Calculated properties

TbPdSb in P6$_{3}$/mmc was studied in r2SCAN, where its EFG V$_{zz}$ (Pd) equals 9.53 ×10²¹ V/m², its EFG asymmetry parameter η at the Pd site equals 0.00, its magnitude of e²qQ/h at the Pd site equals 152 MHz, its highest Pd NQR frequency equals 45.6 MHz, its EFG V$_{zz}$ (Sb) equals -7.18 ×10²¹ V/m² and its EFG asymmetry parameter η at the Sb site equals 0.00.
TlNiPaS$_{3}$ in Cmcm was studied in r2SCAN, where its EFG V$_{zz}$ (Tl) equals 3.72 ×10²¹ V/m², its EFG asymmetry parameter η at the Tl site equals 0.95, its EFG V$_{zz}$ (Ni) equals 1.87 ×10²¹ V/m², its EFG asymmetry parameter η at the Ni site equals 0.14, its magnitude of e²qQ/h at the Ni site equals 7.34 MHz and its highest Ni NQR frequency equals 3.68 MHz.
TiVMoCo in P4mm was studied in r2SCAN, where its EFG V$_{zz}$ (Co) equals -4.12 ×10²¹ V/m², its EFG asymmetry parameter η at the Co site equals 0.00, its magnitude of e²qQ/h at the Co site equals 41.9 MHz and its highest Co NQR frequency equals 8.97 MHz.
Within r2SCAN, SrGa$_{7}$ in C2/m is found to have an EFG V$_{zz}$ (Sr) of -3.10 ×10²¹ V/m², an EFG asymmetry parameter η at the Sr site of 0.90, a magnitude of e²qQ/h at the Sr site of 22.9 MHz and a highest Sr NQR frequency of 3.55 MHz.
Within r2SCAN+rVV10, In$_{2}$AlSb$_{3}$ in I$\bar{4}$m2 is found to have an EFG V$_{zz}$ (In) of -1.23 ×10²¹ V/m², an EFG asymmetry parameter η at the In site of 0.04, a magnitude of e²qQ/h at the In site of 23.0 MHz, a highest In NQR frequency of 3.84 MHz, an EFG V$_{zz}$ (Al) of 0.56 ×10²¹ V/m² and an EFG asymmetry parameter η at the Al site of 0.00.
Within r2SCAN, Nb$_{2}$RhSi$_{2}$ in P4/mbm is found to have an EFG V$_{zz}$ (Nb) of -4.17 ×10²¹ V/m², an EFG asymmetry parameter η at the Nb site of 0.25, a magnitude of e²qQ/h at the Nb site of 32.3 MHz, a highest Nb NQR frequency of 5.35 MHz, an EFG V$_{zz}$ (Rh) of -5.93 ×10²¹ V/m² and an EFG asymmetry parameter η at the Rh site of 0.00.
Within r2SCAN+rVV10, ZnIn$_{6}$Sb$_{2}$ in P$\bar{6}$2m is found to have an EFG V$_{zz}$ (Zn) of -0.93 ×10²¹ V/m², an EFG asymmetry parameter η at the Zn site of 0.00, a magnitude of e²qQ/h at the Zn site of 2.74 MHz, a highest Zn NQR frequency of 0.821 MHz, an EFG V$_{zz}$ (Sb) of -7.37 ×10²¹ V/m² and an EFG asymmetry parameter η at the Sb site of 0.00.
Within r2SCAN+rVV10, C$_{10}$H$_{11}$Cl$_{4}$CuN$_{3}$ in P$\bar{1}$ is found to have an EFG V$_{zz}$ (Cu) of -11.3 ×10²¹ V/m², an EFG asymmetry parameter η at the Cu site of 0.07, a magnitude of e²qQ/h at the Cu site of 59.9 MHz and a highest Cu NQR frequency of 30.0 MHz.
Rb$_{3}$HfF$_{7}$ in Cm was studied in r2SCAN, where its EFG V$_{zz}$ (Hf) equals -3.45 ×10²¹ V/m², its EFG asymmetry parameter η at the Hf site equals 0.54, its magnitude of e²qQ/h at the Hf site equals 281 MHz and its highest Hf NQR frequency equals 58.4 MHz.
C$_{14}$H$_{12}$CoN$_{4}$O$_{5}$ in C2/m was studied in r2SCAN+rVV10, where its EFG V$_{zz}$ (Co) equals 9.87 ×10²¹ V/m², its EFG asymmetry parameter η at the Co site equals 0.95, its magnitude of e²qQ/h at the Co site equals 100 MHz and its highest Co NQR frequency equals 19.4 MHz.
SrRhSi$_{2}$ in P2$_{1}$/m was studied in r2SCAN, where its EFG V$_{zz}$ (Sr) equals 0.64 ×10²¹ V/m², its EFG asymmetry parameter η at the Sr site equals 0.18, its magnitude of e²qQ/h at the Sr site equals 4.74 MHz, its highest Sr NQR frequency equals 0.789 MHz, its EFG V$_{zz}$ (Rh) equals -5.90 ×10²¹ V/m² and its EFG asymmetry parameter η at the Rh site equals 0.17.
Within r2SCAN, Hf$_{3}$ZrC$_{4}$ in Pm$\bar{3}$m is found to have an EFG V$_{zz}$ (Hf) of 0.33 ×10²¹ V/m², an EFG asymmetry parameter η at the Hf site of 0.00, a magnitude of e²qQ/h at the Hf site of 27.2 MHz, a highest Hf NQR frequency of 5.83 MHz and an EFG V$_{zz}$ (Zr) of 0.00 ×10²¹ V/m².
Within r2SCAN+rVV10, C12H11BrN2O in P-1 is found to have an EFG V$_{zz}$ (O) of 17.2 ×10²¹ V/m², an EFG asymmetry parameter η at the O site of 0.40, a magnitude of e²qQ/h at the O site of 10.7 MHz, a highest O NQR frequency of 3.10 MHz, an EFG V$_{zz}$ (Br) of 71.3 ×10²¹ V/m² and an EFG asymmetry parameter η at the Br site of 0.13.
Within r2SCAN, CaZrZn2 in P4/mmm is found to have an EFG V$_{zz}$ (Ca) of -2.42 ×10²¹ V/m², an EFG asymmetry parameter η at the Ca site of 0.00, a magnitude of e²qQ/h at the Ca site of 2.39 MHz, a highest Ca NQR frequency of 0.513 MHz, an EFG V$_{zz}$ (Zr) of 9.10 ×10²¹ V/m² and an EFG asymmetry parameter η at the Zr site of 0.00.
Sc$_{4}$Ru$_{5}$Ga in P4/mmm was studied in r2SCAN, where its EFG V$_{zz}$ (Ga) equals -2.53 ×10²¹ V/m², its EFG asymmetry parameter η at the Ga site equals 0.00, its magnitude of e²qQ/h at the Ga site equals 10.5 MHz and its highest Ga NQR frequency equals 5.23 MHz.
Within r2SCAN, LaIr$_{2}$GeP in P4/nmm is found to have an EFG V$_{zz}$ (La) of 6.05 ×10²¹ V/m², an EFG asymmetry parameter η at the La site of 0.00, a magnitude of e²qQ/h at the La site of 30.1 MHz, a highest La NQR frequency of 6.46 MHz, an EFG V$_{zz}$ (Ge) of -6.83 ×10²¹ V/m² and an EFG asymmetry parameter η at the Ge site of 0.00.